Simulation summary

CdCuAgSiSe4 (space group I-4) | r2SCAN + SOC (remark: The undoped crystal's own electrons and holes change the coefficient by 10 μV/K or more up to 10¹⁸ per cm³ at 600 K and up to 10¹⁹ at 900 K, and the second set's often at heavier doping and lower temperature too. Those values, of which some even have their sign reversed, hang on the gap, and on giving electrons and holes the same relaxation time. r2SCAN usually makes a gap too narrow. HSE06 gives these bands a gap of 1.32 eV) | Seebeck coefficient S of the undoped material at 600 K: -410 μV K⁻¹ | Seebeck coefficient S of the undoped material at 900 K: -272 μV K⁻¹
IrHoSi3 (space group I4mm) | r2SCAN + SOC (remark: The undoped crystal's own electrons and holes change the coefficient by 10 μV/K or more up to 10²¹ per cm³ at 300 K, up to 10²¹ at 600 K and up to 10²¹ at 900 K, and the second set's often at heavier doping and lower temperature too. Those values hang on the overlap, and on giving electrons and holes the same relaxation time. In the DFT code and without spin-orbit coupling, HSE06 gives these bands no gap) | Seebeck coefficient S of the undoped material at room temperature: 2 μV K⁻¹ | Seebeck coefficient S of the undoped material at 600 K: 3 μV K⁻¹ | Seebeck coefficient S of the undoped material at 900 K: 4 μV K⁻¹